DFT results

Ba2Mg17 (R-3m) by r²SCAN → formation enthalpy -0.07 eV atom⁻¹
La₄YTe₇ (Cm, monoclinic) by r²SCAN+rVV10 → formation enthalpy -1.81 eV atom⁻¹